Calculated properties

[DFT (PBEsol)] SrVZnF6 (space group P312), (11-20) surface, 10.8 Å film: surface electron affinity χ = 2.94 eV